Calculated properties

| formula | symmetry | system | method | remark | result |
|---|---|---|---|---|---|
| CaCuSe2TeY | #63 | vacancy on the Se sublattice (V_Se) | r2SCAN+rVV10 with HSE06 band edges | further charges may be stable | number of unpaired electrons per defect of charge +2 0.00; number of unpaired electrons per defect of charge +1 1; number of unpaired electrons per defect of charge 0 0.00 |
| La2Mn2Se5 | Ima2 | - | r2SCAN+rVV10 | - | nearest-neighbour Mn–Se distance 2.49 Å; nearest-neighbour La–Se distance 2.91 Å |
| Au5BeSb3V | #83 | - | r2SCAN+rVV10 | - | largest atomic magnetic moment 2.06 μ_B; saturation magnetisation μ_0M_s 0.00 T; unsigned degree of spin polarisation at E_F 0.00 %; energy advantage of parallel spin alignment over the best alternative arrangement -133 meV per magnetic atom |
| ZnNiTiO4 | Imma | - | r2SCAN+U | - | modulus of elasticity in shear 69.9 GPa; E 186 GPa; transverse contraction ratio 0.33; ρ 5.28 g/cm³; bulk modulus under hydrostatic loading 181 GPa; A^U 0.60 |
| CsCuO | #164 | - | r2SCAN+U | - | magnetic moment per atom 0.00 μ_B/atom |
| Bi2Ga4O10 | #18 | - | r2SCAN+rVV10 | - | enthalpy of formation -1.74 eV per atom |
| Sc3Se4 | #166 | - | r2SCAN+rVV10 | - | mean atomic volume 23.1 Å3/atom |
| Ni2PtZn | #139 | - | r²SCAN | - | mean ε2 over 800–2500 nm (interband only, no Drude term) 46 |
| BaGe2PdRh | #119 | - | r²SCAN | - | enthalpy of formation -0.72 eV per atom |
| Ge2InNaO6 | #15 | - | r²SCAN | - | EFG tensor eigenvalue V_zz for Na 1.17 ×10²¹ V/m²; Na quadrupolar asymmetry parameter η_Q 0.49; magnitude of e²qQ/h at the Na site 2.94 MHz; frequency of the uppermost Na NQR line 1.52 MHz; EFG tensor eigenvalue V_zz for In -2.88 ×10²¹ V/m²; In quadrupolar asymmetry parameter η_Q 0.34 |
| NaP2S6Sc | #43 | - | r²SCAN | - | electron polaron coupling constant α 2.88; electron polaron stabilization energy 111 meV; mean longitudinal optical phonon energy 37 meV |
| In11La5Pd6 | #65 | - | r²SCAN | - | average Bader charge of La 1.46 e; average Bader charge of Pd -1.00 e; average Bader charge of In -0.12 e |
| PdRh2S4 | I41/amd | - | r2SCAN+rVV10 | - | electronic DOS in a window of about ±0.4 eV centered on the Fermi energy 0.572 states/eV per atom |
| AlCrO6Sn | #102 | - | r2SCAN+U | - | calculated E_g^SOC 0.00 eV |
| Ibam SiSe2(110) on P4mm PbTiO3(100) | - | - | r2SCAN+rVV10 with HSE06 band edges | - | valence band offset of SiSe2 with respect to PbTiO3 -0.328 eV; conduction band offset of SiSe2 with respect to PbTiO3 -0.529 eV |
| AgCa2 | #140 | neutral O interstitial (O_i), Ag-rich limit, 24-atom supercell | LDA | doubtful: it includes the strain energy of another functional's geometry | defect formation enthalpy ΔH_f -5.48 eV |
| NiPd3Si4 | #6 | Zn replacing Si (Zn_Si) (site 2 of 4), 1 of 16 replaced | r²SCAN | - | ΔE_sub -0.20 eV |
| Co2Cu6Ni3Pt5 | #1 | P1 site ordering, fraction of unlike pairs = 59% | BEEF-vdW | - | electronic DOS in a window of about ±0.4 eV centered on the Fermi energy 0.969 states/eV per atom; spin polarization P close to the Fermi level -45.47 %; maximum local spin moment 1.769 μ_B |
| AgAuMgSr | #160 | - | r²SCAN | - | ratio of absorption cross-section to particle volume for a small sphere suspended in water at wavelengths of 400 to 700 nm 37 μm²/μm³; ratio of absorption cross-section to particle volume for a small sphere suspended in water at wavelengths of 700 to 1350 nm 5.6 μm²/μm³ |
| As2BaRh | #42 | - | r²SCAN | - | bare Drude plasma energy 2.99 eV; lowest unscreened intraband plasma energy over electric-field directions 1.08 eV; lowest bulk plasmon energy 11.38 eV; solar-weighted absorptance of an optically thick sample 56 %; daylight transmittance of a 10 nm film 39 %; spectral width of the indefinite-permittivity range 0.17 eV |
| As3Ga7P3Sb | #160 | ε = +2.4% along [0001], all other strain components zero | GGA-PBEsol | without LO-TO splitting | maximum zone-center phonon frequency (no LO-TO splitting) 349 cm^-1 |
| InZn2Zr2 | #127 | - | r²SCAN | - | enthalpy of formation -0.37 eV per atom |
| Li2PuRb2Te4 | #12 | - | r2SCAN+rVV10 | - | nearest-neighbour Li–Te distance 2.76 Å; nearest-neighbour Pu–Te distance 3.06 Å; nearest-neighbour Rb–Te distance 3.69 Å |
| NaNbO8P2 | #14 | - | HSE | - | calculated electronic band gap 5.11 eV |